{"compound": "LaRh₂NiB", "space_group": "#123", "method": "HSE06", "conventional cell volume (Z = 1) [Å³]": 73.35, "volume per atom [Å³]": 14.67}
{"compound": "Y₅AuTe₄", "space_group": "#87", "method": "HSE06", "conventional cell volume [Å³]": 574.2, "number of atoms in the cell": 20}
{"compound": "BeAlB₂", "space_group": "#160", "method": "r2SCAN", "conventional cell volume (hexagonal axes, 12 atoms) [Å³]": 118.4}
{"compound": "Al₄As₃Sb", "space_group": "#8", "method": "PET-OMAD-S+D3(BJ) (machine-learned potential)", "conventional cell volume [Å³]": 377.9, "number of formula units Z": 2}